First-principles data

| formula | symmetry | theory | remark | net moment per formula unit [μB] |
|---|---|---|---|---|
| Ga2SiO5 | P321 | r²SCAN | - | 0.00 |
| TiRe2 | I4/mmm | r²SCAN | - | 0.00 |
| ZrIrAl | P6_3/mcm | HSE06 | - | 0.00 |
| Y6Al4Zr6N9 | P-3m1 | r²SCAN | - | 0.00 |
| Y4NbV3Si4 | I-42m | r²SCAN | doubtful: two programs disagree under PBEsol; another spin order may be lower | 3.12 |
| Hg8Se7S | F-43m | HSE06 | - | 0.00 |
| Li3Cu3Zn2Al6S14 | C222 | HSE06 | - | 0.00 |
| NiHfO3 | R3c | HSE06 | - | 0.00 |
| AgNiTaO4 | P4_322 | r²SCAN | - | 0.00 |
| LiSCN (lithium thiocyanate) | Cmcm | r²SCAN+rVV10 | - | 0.00 |
| La2EuCaMg2 | I4/mmm | PBEsol | another spin order may be lower | 7.42 |
| PdPt2Ni9 | P4/mmm | WC | - | 7.17 |
| Ba2SrTe3 | Immm | r²SCAN | - | 0.00 |
| Pd2Pt5Hg2Bi4Te2 | R-3m | r²SCAN | - | 0.00 |
| Ce2(CN2)3 (cerium carbodiimide) | C2/m | r²SCAN | - | 2.00 |
| Ti5Pd6Zn | Immm | r²SCAN | - | 0.00 |
| ScSe5 | Cmcm | r²SCAN | - | 0.00 |
| Sn2AsS | R-3m | PBEsol | - | 0.00 |
| BaGa4 | I4/mmm | r²SCAN+rVV10 | - | 0.00 |
| K3MoO4(OH) | Pnma | HSE06 | - | 0.00 |
| Ti2O3 (titanium(III) oxide) | Ia-3 | PBEsol+SOC | - | 1.70 |
| Ag2InGaTe4 | I-4 | r²SCAN+rVV10 | - | 0.00 |
| ScBi2FeO6 | R3 | PBE | not the ground state | 5.0 |
| Ti7Nb8SnC16 | P-1 | r²SCAN | - | 0.00 |